## Ti-Ta-Mo compound TiTa₄Mo [C2/m, monoclinic]
HSE results
θ_D from the mean sound velocity: 299.6 K

## Au-In-Al compound Au₂InAl₂ [P6₃/mmc, hexagonal]
r²SCAN results
CIE L*: 80
colour parameter a*: 3
b* value: -7
colour coordinate C* (CIELAB): 8

## GeSeTe, sheet, +0.5% biaxial strain in its plane
r²SCAN results
remark: doubtful
WF: 5.42 eV

## C9H4ClN3S2 [P21/c]
rVV10 results
average volume per atom: 12.6 Å^3/atom

## Ag2BiGaO4 [P-3m1]
WC results
electron effective mass m*: 0.37 m_e

## Ta-Mn-Pt compound TaMn₃Pt₁₂ [P4/mmm, tetragonal]
r²SCAN results
formation energy from the elements: -0.59 eV atom⁻¹

## HfSeTe [P3m1, trigonal]
LDA results
N(E) within ~0.4 eV of E_F: 0.214 states/eV per atom

## Cu5FeO8 [F-43m]
Boltzmann equation in r2SCAN+U results
remark: without scattering by spins
ratio of maximum to minimum directional lattice thermal conductivity at 300 K from the Boltzmann transport equation with r2SCAN+U: 1.00
minimum over directions of the lattice thermal conductivity κ_l at 300 K from Boltzmann transport using r2SCAN with a Hubbard U correction: 14.52 W/m·K
isotropically averaged lattice contribution to the thermal conductivity at 300 K (DFT+U, r2SCAN functional): 14.52 W/m·K

## Ru-Co-Al compound RuCoAl [Cmcm, orthorhombic], +1.6% (001) biaxial strain
GGA-PBEsol results
remark: without LO-TO splitting
top zone-centre optical mode: 417 cm-1

## Sc6YBiO12 [R-3]
GGA-PBEsol results
θ_D from the mean sound velocity: 512.2 K

## Si₇C [Pmm2, orthorhombic], -1.6% strain applied along the [100] axis
HSE03 results
theoretical band gap: 0.00 eV

## FeNi4Ga3 [P4/mmm]
PBEsol+DMFT results
largest local d moment surviving at long times in the paramagnet: 2.474 Bohr magnetons
largest instantaneous d-electron local moment: 2.710 Bohr magnetons

## thallium cadmium triiodide [Pnma, orthorhombic]
r2SCAN+rVV10 results
energy above the convex hull: 2 meV/atom
cohesion energy: 2.33 eV atom⁻¹
mass per unit volume: 6.44 g/cm3
energy of formation including the spin-orbit interaction: -0.677 eV atom⁻¹

## strontium magnesium fluoride [Cmc2₁, orthorhombic]
HSE results
ε_∞: 2.05
refractive index: 1.43
optical anisotropy Δn: 0.025
reflectivity below the band gap: 0.031
α_el: 4.92 Å³ per formula unit

## Ba-Ag compound Ba₂Ag [R-3m, rhombohedral]
PET-OMAD-S (machine-learned potential) results
bulk modulus B_0: 10 GPa

## amorphous As₃₅Ge₂₃Se₄₂
r2SCAN+rVV10 results
remark: a learned potential made the glass; its conductivities tend to be high
Cahill minimum lattice thermal conductivity at 300 K: 0.30 W/m·K
high-T Cahill-Watson-Pohl minimum thermal conductivity: 0.30 W/m·K
longitudinal speed of sound: 2.45 km/s
transverse sound velocity: 1.33 km/s